Computed values

When YRh4CuGa2 intermetallic (space group P4/mmm) is calculated with r2SCAN, the modulus of rigidity (G) is 67.6 GPa, the modulus of elasticity in tension is 180 GPa, the Poisson's ratio (μ) is 0.33, the ρ_calc is 9.93 g/cm³, the K is 177 GPa and the universal anisotropy index A^U is 0.07. When V3RuRh2 intermetallic (space group Cmmm) is calculated with r2SCAN, the ρλ along the worst axis is 17.6 ×10⁻¹⁶ Ω m².